formula & method & E − E$_{start}$ [eV] \\
\hline
Si: silicon with 1 As and 1 Sb added, and 3 Si removed, in charge state −1, structure 7a8b4c & PBEsol & -0.48 \\